When tetragonal SrCdBiH (P4/nmm) is calculated with r²SCAN shifted to the HSE06 gap, the zero-frequency electronic refractive index is 3.46, the optical dielectric constant is 12.0, the real refractive index (589 nm) is 4.62, the zero-frequency electronic birefringence Δn(0) is 0.112, the optical anisotropy Δn (589 nm) is 0.174 and the threshold energy for direct absorption of 1 per micrometer is 1.47 eV.

When orthorhombic Na<sub>2</sub>PH (Cmcm) is calculated with r²SCAN shifted to the HSE06 gap, the zero-frequency electronic refractive index is 2.06, the optical dielectric constant is 4.26, the real refractive index (589 nm) is 2.31, the zero-frequency electronic birefringence Δn(0) is 0.195, the optical anisotropy Δn (589 nm) is 0.418 and the threshold energy for direct absorption of 1 per micrometer is 2.22 eV.

Measurements on MoSi2 (I4/mmm) find a refractive index of 4.752 (in the basal plane). When β-MoSi<sub>2</sub> is calculated with r²SCAN shifted to the HSE06 gap, the zero-frequency electronic refractive index is 4.77, the optical dielectric constant is 22.8, the real refractive index (589 nm) is 6.18, the zero-frequency electronic birefringence Δn(0) is 0.222, the optical anisotropy Δn (589 nm) is 1.153 and the threshold energy for direct absorption of 1 per micrometer is 1.26 eV.

When RbIn2CrF6 (Pnnm) is calculated with r²SCAN+U shifted to the HSE06 gap, the zero-frequency electronic refractive index is 1.73, the optical dielectric constant is 3.01, the real refractive index (589 nm) is 1.78, the zero-frequency electronic birefringence Δn(0) is 0.038, the optical anisotropy Δn (589 nm) is 0.042 and the Abbe number is 21.

When trigonal CsKPb<sub>2</sub>As<sub>2</sub> (P3m1) is calculated with r²SCAN+rVV10 shifted to the HSE06 gap, the zero-frequency electronic refractive index is 3.28, the optical dielectric constant is 10.8, the real refractive index (589 nm) is 3.77, the zero-frequency electronic birefringence Δn(0) is 0.437, the optical anisotropy Δn (589 nm) is 1.073 and the threshold energy for direct absorption of 1 per micrometer is 0.88 eV.

When rhombohedral BaCd<sub>3</sub>Br<sub>8</sub> (R-3m) is calculated with r²SCAN+rVV10 shifted to the HSE06 gap, the zero-frequency electronic refractive index is 1.93, the optical dielectric constant is 3.72, the real refractive index (589 nm) is 1.98, the zero-frequency electronic birefringence Δn(0) is 0.035, the optical anisotropy Δn (589 nm) is 0.035 and the Abbe number is 24.

When triclinic AgMnHF<sub>6</sub> (P1) is calculated with r²SCAN+U shifted to the HSE06 gap, the zero-frequency electronic refractive index is 2.07, the optical dielectric constant is 4.27, the real refractive index (589 nm) is 2.27, the zero-frequency electronic birefringence Δn(0) is 0.823, the optical anisotropy Δn (589 nm) is 1.040 and the threshold energy for direct absorption of 1 per micrometer is 1.63 eV.

When rhombohedral BaCu<sub>4</sub>P<sub>10</sub> (R3m) is calculated with r²SCAN shifted to the HSE06 gap, the zero-frequency electronic refractive index is 3.25, the optical dielectric constant is 10.6, the real refractive index (589 nm) is 3.62, the zero-frequency electronic birefringence Δn(0) is 0.051, the optical anisotropy Δn (589 nm) is 0.023 and the threshold energy for direct absorption of 1 per micrometer is 0.97 eV.

When KZnMnBr5 (C2/c) is calculated with r²SCAN+U+rVV10 shifted to the HSE06 gap, the zero-frequency electronic refractive index is 1.84, the optical dielectric constant is 3.39, the real refractive index (589 nm) is 1.88, the zero-frequency electronic birefringence Δn(0) is 0.036, the optical anisotropy Δn (589 nm) is 0.041 and the Abbe number is 28.

We ran r²SCAN shifted to the HSE06 gap on cubic Mg<sub>6</sub>PdO<sub>8</sub> (Fm-3m) and found that its zero-frequency electronic refractive index is 1.92, its optical dielectric constant is 3.70, its real refractive index (589 nm) is 1.98, its Abbe number is 24, its threshold energy for direct absorption of 1 per micrometer is 4.38 eV and its theoretical optical absorption onset relative to E<sub>g</sub> is 0.42 eV.

When WHCl6 (P-1) is calculated with r²SCAN+U+rVV10 shifted to the HSE06 gap, the zero-frequency electronic refractive index is 2.22, the optical dielectric constant is 4.95, the real refractive index (589 nm) is 2.52, the zero-frequency electronic birefringence Δn(0) is 0.335, the optical anisotropy Δn (589 nm) is 0.622 and the threshold energy for direct absorption of 1 per micrometer is 1.50 eV.

As measured, TiS2 (P-3m1) has a refractive index of 3.79 (at 589 nm, only one index listed) and an electronic permittivity of 13.7 (in the basal plane, infrared reflectivity). We ran r²SCAN+rVV10 shifted to the HSE06 gap on 1T-TiS<sub>2</sub> (P-3m1) and found that its zero-frequency electronic refractive index is 3.74, its optical dielectric constant is 14.0, its real refractive index (589 nm) is 4.40, its zero-frequency electronic birefringence Δn(0) is 0.906, its optical anisotropy Δn (589 nm) is 1.128 and its threshold energy for direct absorption of 1 per micrometer is 1.16 eV.